compound	space group	theory	effective mass of electrons in the (001) plane [m_e]	c-axis electron effective mass [m_e]
NaAlTe2	I4/mcm	r2SCAN+rVV10	0.35	0.27